crystal, symmetry, case, experiment, method, remark, result
ZrTiNi, Pnma, -, -, r2SCAN, -, bulk elastic modulus 135 GPa
Sr2Rh4CuSn3, P-4m2, -, -, r2SCAN, -, density of states at the Fermi level with spin-orbit coupling 0.42 per eV per atom
Fe4OF7, Cmc21, -, -, r²SCAN+U, -, E_above_hull 29 meV per atom; crystallographic density Dx 4.29 g/cm3
MgTi2O5 (magnesium dititanate), C2/c, temp. 600 K, -, r2SCAN, -, median free path ℓ of the phonons that carry heat 12 nm; thermal-conductivity-weighted median phonon group velocity 4.2 km/s; median relaxation time τ of the heat carriers 2.2 ps
(100) ordered In0.5Ga0.5S0.5Se0.5 surface, Pmn21, 9.7 Å thick film, -, r2SCAN, -, calculated smallest direct gap 1.705 eV
NaV2O4, C2/c, -, -, PBE0, -, total magnetic moment per atom 0.4 μ_B/atom
defect chalcopyrite zinc aluminum selenide, -, "F_Se center, growth conditions giving the lowest defect formation energy", -, r²SCAN with HSE06 band edges, further charges may be stable, formation energy in the +1 charge state with the Fermi level at the valence band maximum -0.40 eV; formation energy in the -1 charge state with the Fermi level at the valence band maximum 4.45 eV
paraelectric hexagonal yttrium manganite, P63/mmc, -, "YMnO3 (hexagonal, P63cm): density = 5.14 g/cm³ (single crystal)", r²SCAN+U, -, E_above_hull 22 meV per atom; crystallographic density Dx 5.10 g/cm3
Ti6PdN, P-1, -, -, r2SCAN, -, colour parameter L* 79; a* (CIELAB colour) 1; CIE b* 3; CIELAB chroma C* 3
Lu4Zr3O12, P1, n-type carriers, -, HSE06+SOC, -, highest power factor normalised by the relaxation time at 300 K 8.2 ×10¹⁰ W/(m K² s); highest power factor normalised by the relaxation time at 600 K 10 ×10¹⁰ W/(m K² s); highest power factor normalised by the relaxation time at 900 K 11 ×10¹⁰ W/(m K² s)
orthorhombic Si2N2O (110) deposited on HfO2 (010) [Pbca], -, -, -, r²SCAN+rVV10, -, work of separation (WoS) 2.80 J/m2; shortest distance across the interface 1.66 Å; interface dipole potential 0.21 eV
HfRh2As2, P-3m1, -, -, r2SCAN, -, cell volume per atom 17 Å^3/atom
PtIn8O8, Fm-3m, -, -, r²SCAN shifted to the HSE06 gap, -, absorption coefficient at 589 nm from direct transitions 4.8 per μm; ideal solar cell efficiency for a 0.5 μm thick absorber with direct absorption only 26.7 %
Au (001) bonded to BP (110) (zinc blende type), -, -, -, r²SCAN+rVV10, -, equilibrium interfacial distance d0 1.96 Å
amorphous tin indium silicon oxide (Sn0.78In0.17Si0.05O1.915), -, -, -, r²SCAN with HSE06's shift, a learned potential made the glass, calculated Tauc optical gap 2.22 eV; real part of the refractive index at 633 nm 2.060
AgFe(SeO4)2, C2/m, -, -, r²SCAN+U, -, ΔEf -0.9 eV/atom
columbite-type nickel metavanadate, -, -, -, "Meep, on r²SCAN+U with the gap of HSE06", -, wire-grid extinction ratio (ER) at λ = 193 nm 30.2 dB; wire-grid transmittance T at λ = 193 nm 28 %
Y3RhGa3Si2, P-62m, -, -, r²SCAN+SOC, -, ΔEf -0.9 eV/atom
Cs2CaCu3F12, R-3m, -, -, r2SCAN, -, μ0M 0.063 T; Fermi-level spin polarization 52 %
Tl2AcNp3O12, R-3m, -, -, r2SCAN, -, total magnetic moment per atom 0.0 μ_B/atom
LiInTeS4, Imma, -, -, HSE06, -, calculated direct band gap 1.80 eV; calculated band gap with SOC 1.24 eV; calculated lowest direct energy gap with spin–orbit effects 1.74 eV
ZrBr3 (zirconium tribromide), P63/mcm, -, -, r²SCAN+rVV10 shifted to the HSE06 gap, -, high-frequency dielectric constant 12.8; static electronic birefringence 3.432; optical anisotropy Δn (589 nm) 1.820; optical absorption edge at 1 μm⁻¹ (direct transitions only) 1.03 eV; calculated absorption onset energy minus bandgap 0.16 eV
LiAlB14, Imma, -, -, r2SCAN, -, mean polar LO phonon energy 28 meV
K3InV2Cl9, P-3m1, -, -, HSE06, -, maximum absolute site-projected moment within V spheres 2.10 Bohr magnetons
Cs2LiRhCl6, P-3m1, -, -, r²SCAN+rVV10 shifted to the HSE06 gap, -, long-wavelength index of refraction 1.84; high-frequency dielectric constant 3.38; index of refraction n for 589 nm light 1.88; static electronic birefringence 0.007; optical anisotropy Δn (589 nm) 0.008; reciprocal dispersive power 26
IO2F (iodyl fluoride), P212121, -, -, r²SCAN and r²SCAN+rVV10, -, high-frequency dielectric constant 4.11; ε_ion 7.40; RI 2.03; birefringence δ 0.201; below-gap reflectance 0.115; αel 6.90 Å³ per formula unit
CdPt3O6, Cmmm, temp. 300 K, -, r2SCAN, -, 100 × F_cubic/F_harmonic at classical thermal displacements 12; four-phonon percentage of the total scattering rate of heat-carrying phonons 5; Wigner coherence term as a percentage of total κL 0.00
Ti2NbAl3, Cmmm, -, -, PBEsol, -, lowest zone-center optical phonon frequency (negative if imaginary) 215.3 cm-1; electron-phonon coupling constant λ 0.475; mean free path le of conduction electrons at 300 K 5.577 nm
CrBO3, R-3c, -, -, r2SCAN, -, crystallographic density Dx 4.26 g/cm3; energy above the lowest-energy combination of other phases -35 meV per atom; crystal binding energy relative to isolated atoms 6.16 eV/atom
Li2TiV2O6, C2/m, -, -, r²SCAN+U, -, cell volume per atom 10 Å^3/atom
Na4MgSi2Se6, C2, n-type carriers, -, r²SCAN+SOC, -, "Seebeck coefficient (1e+18 cm⁻³ doping, 300 K) -538 μV/K; Seebeck coefficient (1e+19 cm⁻³ doping, 300 K) -344 μV/K; Seebeck coefficient (1e+20 cm⁻³ doping, 300 K) -175 μV/K; Seebeck coefficient (1e+21 cm⁻³ doping, 300 K) -62 μV/K"
CeFe2Si2, I4/mmm, -, -, r2SCAN, -, dω/dP of the highest-frequency phonon 6.9 cm-1/GPa; −d ln ω_max/d ln V 2.20; minimum mode Grüneisen parameter for frequencies at or above 50 cm-1 0.98; incompressibility 114 GPa